compound	space group	theory	result
Pd5Au4	C2/m, monoclinic	DFT (r2SCAN)	volume of the unit cell 289.9 Å³; number of formula units Z 2
ZnCd5Te6	P31m, trigonal	DFT (PBEsol)	volume of the unit cell 393.1 Å³; number of formula units Z 1
Mg2Al2S2Se3	P-3m1, trigonal	r²SCAN+D3(BJ)	volume of the unit cell 196.3 Å³; number of atoms in the cell 9
LiAg2	P-3m1, trigonal	PBE+D3	volume of the unit cell (Z = 1) 47.94 Å³